According to SevenNet-l3i5 (machine-learned potential), Sc2In3AlN6 (P2/m) has a volume of the conventional unit cell of 141.8 Å³, a number of formula units Z of 1 and a volume per atom of 11.82 Å³. According to B3LYP, Bi₇AlGeSi₇O₂₈ (#1) has a unit cell volume of 609.0 Å³, a number of atoms in the cell of 44 and a volume per atom of 13.84 Å³.